r2SCAN+U run on Ba2FeAs2O6 (space group C2/m) finished: K/μ = 2.71, longitudinal sound velocity = 3.51 km s⁻¹, vt = 1.75 km s⁻¹, average sound speed v_avg = 1.96 km s⁻¹, Debye temperature (ΘD) = 222 K, lower limit of lattice thermal conductivity = 0.56 W/m·K
r²SCAN run on MnCN2 (space group R-3m) finished: K/μ = 3.20, longitudinal sound velocity = 6.50 km s⁻¹, vt = 3.05 km s⁻¹, average sound speed v_avg = 3.44 km s⁻¹, Debye temperature (ΘD) = 455 K, lower limit of lattice thermal conductivity = 1.4 W/m·K
r²SCAN run on Ba3RhGa3 (space group C2/m) (remark: metallic, and in good metals electrons carry most of the heat) finished: K/μ = 2.28, longitudinal sound velocity = 2.73 km s⁻¹, vt = 1.44 km s⁻¹, average sound speed v_avg = 1.61 km s⁻¹, Debye temperature (ΘD) = 153 K, lower limit of lattice thermal conductivity = 0.32 W/m·K
r²SCAN run on La2Si3 (space group Cmcm) (remark: metallic, and in good metals electrons carry most of the heat) finished: K/μ = 1.74, longitudinal sound velocity = 5.20 km s⁻¹, vt = 2.97 km s⁻¹, average sound speed v_avg = 3.30 km s⁻¹, Debye temperature (ΘD) = 344 K, lower limit of lattice thermal conductivity = 0.76 W/m·K
r²SCAN run on V2Si (space group Pnma) (remark: metallic, and in good metals electrons carry most of the heat) finished: K/μ = 1.95, longitudinal sound velocity = 7.81 km s⁻¹, vt = 4.31 km s⁻¹, average sound speed v_avg = 4.81 km s⁻¹, Debye temperature (ΘD) = 610 K, lower limit of lattice thermal conductivity = 1.7 W/m·K
r2SCAN+rVV10 run on Sc4Bi2SbAs (space group P2/m) (remark: metallic, and in good metals electrons carry most of the heat) finished: K/μ = 1.73, longitudinal sound velocity = 4.41 km s⁻¹, vt = 2.52 km s⁻¹, average sound speed v_avg = 2.80 km s⁻¹, Debye temperature (ΘD) = 287 K, lower limit of lattice thermal conductivity = 0.62 W/m·K
r2SCAN+U run on Gd2V2O7 (space group Fd-3m) finished: K/μ = 2.27, longitudinal sound velocity = 6.88 km s⁻¹, vt = 3.62 km s⁻¹, average sound speed v_avg = 4.05 km s⁻¹, Debye temperature (ΘD) = 532 K, lower limit of lattice thermal conductivity = 1.5 W/m·K
r2SCAN+rVV10 run on C2H12GaN2O11P3 (space group Cc) finished: K/μ = 2.11, longitudinal sound velocity = 5.64 km s⁻¹, vt = 3.04 km s⁻¹, average sound speed v_avg = 3.39 km s⁻¹, Debye temperature (ΘD) = 485 K, lower limit of lattice thermal conductivity = 1.5 W/m·K